Computed values

## Na₆SbP [I4₁/amd, no. 141]
HSE06 results
computed band gap: 1.1 eV

## Ca3MnSc3Se8 [R-3m]
HSE06 results
computed band gap: 0.0 eV

## MnRuSi [Cm, no. 8]
PBEsol results
computed band gap: 0.0 eV

## ScIn₃F₆ [Fmmm, no. 69]
r2SCAN results
computed band gap: 1.5 eV

## MoCu₃ [Pmmm, no. 47]
HSE06 results
computed band gap: 0.0 eV

## Sr2AuSn [P4/mmm]
r2SCAN results
computed band gap: 0.0 eV

## VSe2 [Pnma]
PBEsol results
computed band gap: 0.0 eV

## HgIn₂PbI₃Cl [P1̄, no. 2], P1 ordered phase, 47% dissimilar pairs
WC results
computed band gap: 0.8 eV

## LaY₂Sb₃ [P3̄m1, no. 164]
HSE06 results
computed band gap: 0.0 eV

## NbCu₂CoAl₂ [Pmma, no. 51], +2% strain along [010], no Poisson relaxation
TM results
computed band gap: 0.0 eV

## Tl₃InV₂Cl₉ [C2/m, no. 12]
r2SCAN+U+rVV10 results
computed band gap: 0.1 eV

## C₉H₂₁O₄P [P6₃, no. 173]
HSE06 results
computed band gap: 7.2 eV

## orthorhombic BaH₂
r2SCAN0 results
computed band gap: 4.8 eV

## NbZrAg [I4mm, no. 107], keeping the HfZrAg lattice
HSE06 results
computed band gap: 0.0 eV

## GdYO₂Se [P3m1, no. 156]
HSE06 results
computed band gap: 3.2 eV

## Pt3ZrTeSe7 [P3m1], at 2 GPa
r2SCAN+rVV10 results
computed band gap: 0.0 eV

## TiSi₃C₄ [Amm2, no. 38], ε_[010] = +2.25%, uniaxial
DD-r2SCANH results
computed band gap: 2.3 eV

## Cs4Re6Se13 [C2/c]
HSE06 results
computed band gap: 1.8 eV

## Ga₅Al₃P₈ [Amm2, no. 38], -3% strain along [001], no Poisson relaxation
HSE06 results
computed band gap: 2.0 eV

## MgIn₂SnO₆ [R3, no. 146], ε_[11̄00] = +1%, uniaxial
SCAN0 results
computed band gap: 4.5 eV

## SrZr4N6 [Cmcm]
HSE06 results
computed band gap: 1.4 eV

## KNbO₃ [Amm2, no. 38]
TASK results
computed band gap: 3.0 eV

## GaAlBAs₃ [Cm, no. 8]
r2SCAN results
computed band gap: 0.9 eV

## Mn2ZnAl6Sb6Te3 [R3]
HSE06 results
computed band gap: 2.0 eV